Calculated properties

Within r2SCAN+rVV10, orthorhombic Cs₂LiPS₄ (Fddd) is found to have a S NQCC (absolute value) of 31.8 MHz and a max. NQR freq. (S) of 15.9 MHz.
monoclinic Cs₃RbCu₂P₂ (Pm) was studied in r2SCAN+rVV10, where its Cu NQCC (absolute value) equals 57.5 MHz and its max. NQR freq. (Cu) equals 28.8 MHz.
Within r2SCAN, monoclinic Ti₄PdBi (C2/m) is found to have a Bi NQCC (absolute value) of 31.2 MHz and a max. NQR freq. (Bi) of 5.05 MHz.
Within r2SCAN+rVV10, monoclinic MnH₂C₆O₄S (C2/c) is found to have a H NQCC (absolute value) of 0.205 MHz, a max. NQR freq. (H) of 0.157 MHz, a principal EFG component Vzz at the S site of 15.4 ×10²¹ V/m², a S quadrupolar asymmetry parameter ηQ of 0.39, a S NQCC (absolute value) of 25.8 MHz and a max. NQR freq. (S) of 13.2 MHz.
Within r2SCAN+rVV10, rhombohedral K₂GaAsI₆ (R3) is found to have an As NQCC (absolute value) of 1.63 MHz and a max. NQR freq. (As) of 0.815 MHz.
tetragonal Sc₂CoPdC (P4/mmm) was studied in r2SCAN, where its Co NQCC (absolute value) equals 89.4 MHz, its max. NQR freq. (Co) equals 19.2 MHz, its principal EFG component Vzz at the Pd site equals 4.25 ×10²¹ V/m², its Pd quadrupolar asymmetry parameter ηQ equals 0.00, its Pd NQCC (absolute value) equals 67.8 MHz and its max. NQR freq. (Pd) equals 20.3 MHz.
Within r2SCAN, rhombohedral K₄BiIn₃O₈ (R3̄m) is found to have an In NQCC (absolute value) of 124 MHz and a max. NQR freq. (In) of 20.6 MHz.
Ba5Ge2Sb (I4/mcm) was studied in r2SCAN, where its Sb NQCC (absolute value) equals 88.2 MHz and its max. NQR freq. (Sb) equals 26.4 MHz.
Within r2SCAN, orthorhombic RbCuUS₃ (Cmcm) is found to have a Cu NQCC (absolute value) of 4.60 MHz and a max. NQR freq. (Cu) of 2.38 MHz.
Within r2SCAN+rVV10, C17H14ClNO2 (P-1) is found to have a Cl NQCC (absolute value) of 68.7 MHz and a max. NQR freq. (Cl) of 34.4 MHz.
orthorhombic CaMnOS (Pnma) was studied in r2SCAN, where its Mn NQCC (absolute value) equals 55.8 MHz, its max. NQR freq. (Mn) equals 16.0 MHz, its principal EFG component Vzz at the O site equals 2.38 ×10²¹ V/m², its O quadrupolar asymmetry parameter ηQ equals 0.69, its O NQCC (absolute value) equals 1.47 MHz and its max. NQR freq. (O) equals 0.410 MHz.
Within r2SCAN, LuPdGa (Pnma) is found to have a Pd NQCC (absolute value) of 176 MHz, a max. NQR freq. (Pd) of 51.6 MHz, a principal EFG component Vzz at the Ga site of 8.35 ×10²¹ V/m², a Ga quadrupolar asymmetry parameter ηQ of 0.11, a Ga NQCC (absolute value) of 34.5 MHz and a max. NQR freq. (Ga) of 17.3 MHz.
orthorhombic SrCa₂Au₆ (Immm) was studied in r2SCAN, where its Ca NQCC (absolute value) equals 0.731 MHz and its max. NQR freq. (Ca) equals 0.151 MHz.
hexagonal BaCu₂Al (P6₃/mmc) was studied in r2SCAN, where its Cu NQCC (absolute value) equals 32.2 MHz, its max. NQR freq. (Cu) equals 16.1 MHz, its principal EFG component Vzz at the Al site equals 3.33 ×10²¹ V/m², its Al quadrupolar asymmetry parameter ηQ equals 0.00, its Al NQCC (absolute value) equals 11.8 MHz and its max. NQR freq. (Al) equals 3.54 MHz.
TiPdSb (Pnma) was studied in r2SCAN, where its Pd NQCC (absolute value) equals 14.8 MHz, its max. NQR freq. (Pd) equals 3.95 MHz, its principal EFG component Vzz at the Sb site equals 8.05 ×10²¹ V/m², its Sb quadrupolar asymmetry parameter ηQ equals 0.39, its Sb NQCC (absolute value) equals 106 MHz and its max. NQR freq. (Sb) equals 30.8 MHz.
Within r2SCAN, LiBeP (P4/nmm) is found to have a Be NQCC (absolute value) of 0.061 MHz, a max. NQR freq. (Be) of 0.031 MHz, a principal EFG component Vzz at the P site of -0.141 ×10²¹ V/m² and a P quadrupolar asymmetry parameter ηQ of 0.00.
Within r2SCAN, tetragonal Zr₂Ni₂Cu₂InAl (P4̄m2) is found to have a Cu NQCC (absolute value) of 6.03 MHz, a max. NQR freq. (Cu) of 3.17 MHz, a principal EFG component Vzz at the Al site of 0.10 ×10²¹ V/m², an Al quadrupolar asymmetry parameter ηQ of 0.00, an Al NQCC (absolute value) of 0.371 MHz and a max. NQR freq. (Al) of 0.111 MHz.
rhombohedral Ba₂Pt₆ZnB (R3̄m) was studied in r2SCAN, where its Zn NQCC (absolute value) equals 28.3 MHz, its max. NQR freq. (Zn) equals 8.49 MHz and its B quadrupolar asymmetry parameter ηQ equals 0.00.
Within r2SCAN+rVV10, trigonal RbLiRuCl₆ (P312) is found to have a Li NQCC (absolute value) of 0.018 MHz, a max. NQR freq. (Li) of 0.009 MHz, a principal EFG component Vzz at the Ru site of -21.4 ×10²¹ V/m², a Ru quadrupolar asymmetry parameter ηQ of 0.00, a Ru NQCC (absolute value) of 238 MHz and a max. NQR freq. (Ru) of 71.3 MHz.
hexagonal Zr₄InAlN₂ (P6̄m2) was studied in r2SCAN, where its Al NQCC (absolute value) equals 17.5 MHz, its max. NQR freq. (Al) equals 5.24 MHz, its principal EFG component Vzz at the N site equals -0.15 ×10²¹ V/m², its N quadrupolar asymmetry parameter ηQ equals 0.00, its N NQCC (absolute value) equals 0.076 MHz and its max. NQR freq. (N) equals 0.057 MHz.
Within r2SCAN, MgAg2ZnGa (P3m1) is found to have a Zn NQCC (absolute value) of 18.3 MHz, a max. NQR freq. (Zn) of 5.50 MHz, a principal EFG component Vzz at the Ga site of -7.35 ×10²¹ V/m², a Ga quadrupolar asymmetry parameter ηQ of 0.00, a Ga NQCC (absolute value) of 30.4 MHz and a max. NQR freq. (Ga) of 15.2 MHz.
NbZnAl2 (P4/mmm) was studied in r2SCAN, where its Zn NQCC (absolute value) equals 11.6 MHz, its max. NQR freq. (Zn) equals 3.48 MHz, its principal EFG component Vzz at the Al site equals 2.30 ×10²¹ V/m², its Al quadrupolar asymmetry parameter ηQ equals 0.02, its Al NQCC (absolute value) equals 8.15 MHz and its max. NQR freq. (Al) equals 2.45 MHz.
monoclinic CsPaSe₂Cl (P2₁/m) was studied in r2SCAN+rVV10, where its Cl NQCC (absolute value) equals 6.31 MHz and its max. NQR freq. (Cl) equals 3.34 MHz.
Within r2SCAN, Sr2Ag3Zn4Al (P-4m2) is found to have an Al NQCC (absolute value) of 3.81 MHz and a max. NQR freq. (Al) of 1.14 MHz.